Task: estimate the r2SCAN with HSE06 band edges result for Ca-site La (LaCa) in Ca$_2$PdO$_4$ (space group Pbam, No. 55) (chemical potentials set by the host's decomposition products) (remark: further charges may be stable).
Answer: E$_f$(q = 0, E$_F$ = E$_{VBM}$) 0.98 eV